Simulation summary

PBEsol+DMFT predicts that monoclinic Hf2WTiTe8 (space group C2/m) has a coefficient of the T-linear term in the electronic heat capacity of 18.95 mJ/(mol K²). PBEsol+DMFT gives TiSeTe (space group P21/m) (on the lattice of HfSeTe) a coefficient of the T-linear term in the electronic heat capacity of 2.100 mJ/(mol K²). PBEsol+DMFT predicts that triclinic Rh4Pt6Ni2CuAu3 (space group P1) has a coefficient of the T-linear term in the electronic heat capacity of 75.17 mJ/(mol K²). PBEsol+DMFT predicts that rhombohedral Co5Cu3 (space group R-3m) has a coefficient of the T-linear term in the electronic heat capacity of 173.60 mJ/(mol K²). PBEsol+DMFT predicts that hexagonal PdSn (space group P63/mmc) has a coefficient of the T-linear term in the electronic heat capacity of 2.746 mJ/(mol K²). PBEsol+DMFT predicts that tetragonal Ti4CoCu (space group P4/mmm) ((110) biaxial strain, ε = -1%) has a coefficient of the T-linear term in the electronic heat capacity of 13.236 mJ/(mol K²). PBEsol+DMFT gives rhombohedral Zr2Rh3Si (space group R-3m) a coefficient of the T-linear term in the electronic heat capacity of 8.850 mJ/(mol K²). PBEsol+DMFT gives a (0001) slab of Mg6Ir2Rh (thickness ≈ 8 Å, indices referred to the ordered cell, In substituted for the outermost Mg) a coefficient of the T-linear term in the electronic heat capacity of 7.407 mJ/(mol K²).